Computed values

CrS$_{4}$TiZn in Imma, orthorhombic, at 600 K by r2SCAN => frequency ω at which the normalized cumulative κ$_{L}$ reaches 50% 51 1/cm, frequency ω at which the normalized cumulative κ$_{L}$ reaches 90% 138 1/cm
AuCsPS$_{2}$Se in C2/m, monoclinic, at 600 K by r²SCAN+rVV10 => frequency ω at which the normalized cumulative κ$_{L}$ reaches 50% 23 1/cm, frequency ω at which the normalized cumulative κ$_{L}$ reaches 90% 66 1/cm
rhombohedral Fe$_{2}$Li$_{3}$O$_{12}$P$_{3}$, at 300 K by r²SCAN+U => frequency ω at which the normalized cumulative κ$_{L}$ reaches 50% 66 1/cm, frequency ω at which the normalized cumulative κ$_{L}$ reaches 90% 165 1/cm
C15 TaV2 in Fd-3m, at 300 K by r2SCAN => frequency ω at which the normalized cumulative κ$_{L}$ reaches 50% 72 1/cm, frequency ω at which the normalized cumulative κ$_{L}$ reaches 90% 199 1/cm
BeF$_{4}$Na$_{2}$ in P2$_{1}$/c, monoclinic, at 300 K by r2SCAN => frequency ω at which the normalized cumulative κ$_{L}$ reaches 50% 47 1/cm, frequency ω at which the normalized cumulative κ$_{L}$ reaches 90% 166 1/cm
B$_{3}$Ca$_{4}$LiN$_{6}$ in Im$\bar{3}$m, cubic, at 300 K by r2SCAN => frequency ω at which the normalized cumulative κ$_{L}$ reaches 50% 115 1/cm, frequency ω at which the normalized cumulative κ$_{L}$ reaches 90% 229 1/cm
PbFCl-type ClFSr, at 300 K by r2SCAN => frequency ω at which the normalized cumulative κ$_{L}$ reaches 50% 76 1/cm, frequency ω at which the normalized cumulative κ$_{L}$ reaches 90% 224 1/cm
CrS$_{14}$Si$_{2}$Y$_{6}$ in P1, triclinic, at 300 K by r2SCAN => frequency ω at which the normalized cumulative κ$_{L}$ reaches 50% 44 1/cm, frequency ω at which the normalized cumulative κ$_{L}$ reaches 90% 95 1/cm
Br$_{2}$ClOTa in C2/m, monoclinic, at 600 K by r²SCAN+rVV10 => frequency ω at which the normalized cumulative κ$_{L}$ reaches 50% 132 1/cm, frequency ω at which the normalized cumulative κ$_{L}$ reaches 90% 729 1/cm
AuLiS in Fddd, orthorhombic, at 300 K by r2SCAN => frequency ω at which the normalized cumulative κ$_{L}$ reaches 50% 31 1/cm, frequency ω at which the normalized cumulative κ$_{L}$ reaches 90% 109 1/cm
Ba$_{3}$ClGaS$_{4}$ in Pnma, orthorhombic, at 300 K by r²SCAN+rVV10 => frequency ω at which the normalized cumulative κ$_{L}$ reaches 50% 31 1/cm, frequency ω at which the normalized cumulative κ$_{L}$ reaches 90% 90 1/cm
Ho$_{2}$Se$_{3}$ in Fddd, orthorhombic, at 600 K by r²SCAN+rVV10 => frequency ω at which the normalized cumulative κ$_{L}$ reaches 50% 33 1/cm, frequency ω at which the normalized cumulative κ$_{L}$ reaches 90% 77 1/cm